Task: estimate the r2SCAN meta-GGA result for Ti3WC4 (I4/mmm).
Answer: volume per atom 10.1 Å³/atom

Q: What does CHGNet 0.3.0 (machine-learned potential) give for tetragonal ordered In<sub>0.5</sub>Ga<sub>0.5</sub>As<sub>0.5</sub>Sb<sub>0.5</sub> (P4/mmm)?
A: The volume per atom is 24.6 Å³/atom.

Q: What does GFN1-xTB (tight binding) give for orthorhombic InB<sub>4</sub>N<sub>5</sub> (Imm2) (remark: doubtful: it relaxed to a cell whose proportions differ from the given one's by over 8%)?
A: The volume per atom is 7.8 Å³/atom.

Q: What does TM give for rhombohedral CaReF<sub>6</sub> (R-3m)?
A: The volume per atom is 12.5 Å³/atom.

Task: estimate the r2SCAN meta-GGA result for monoclinic Y<sub>2</sub>Sc<sub>2</sub>Zr<sub>2</sub>BeB<sub>11</sub> (Pm).
Answer: volume per atom 11.1 Å³/atom

Task: estimate the r2SCAN+rVV10 result for orthorhombic ZrRuP<sub>2</sub> (Cmc2<sub>1</sub>).
Answer: volume per atom 15.8 Å³/atom

Task: estimate the PET-OMat-S (machine-learned potential) result for NaGeBiTe3 (P3m1) (+1% uniaxial strain along [0001]).
Answer: volume per atom 31.9 Å³/atom

Task: estimate the r2SCAN meta-GGA result for Cd8La2LiZn (Pmm2).
Answer: volume per atom 23.2 Å³/atom

Q: What does r2SCAN meta-GGA give for Sc3Hf3Hg2PbB8N (P31m)?
A: The volume per atom is 13.4 Å³/atom.

Q: What does r2SCAN meta-GGA give for hexagonal Hf<sub>5</sub>B<sub>2</sub> (P-6m2)?
A: The volume per atom is 17.1 Å³/atom.

Task: estimate the r2SCAN meta-GGA result for HfNiSi (F-43m).
Answer: volume per atom 15.9 Å³/atom

Q: What does r2SCAN meta-GGA give for orthorhombic Mg<sub>8</sub>RuIr<sub>2</sub> (Immm)?
A: The volume per atom is 17.4 Å³/atom.

Task: estimate the r2SCAN+rVV10 result for CsRb2AlAs2 (Ibam).
Answer: volume per atom 35.1 Å³/atom

Task: estimate the PBE0 result for triclinic Y<sub>2</sub>Be<sub>2</sub>O<sub>5</sub> (P-1).
Answer: volume per atom 12.5 Å³/atom

Task: estimate the r2SCAN+rVV10 result for orthorhombic ordered CdTe<sub>0.5</sub>Se<sub>0.5</sub> (Cmmm).
Answer: volume per atom 33.1 Å³/atom

Q: What does HSE06+D3(BJ) give for orthorhombic AgHSe (Aem2) (remark: doubtful: it relaxed to a cell whose proportions differ from the given one's by over 8%)?
A: The volume per atom is 19.6 Å³/atom.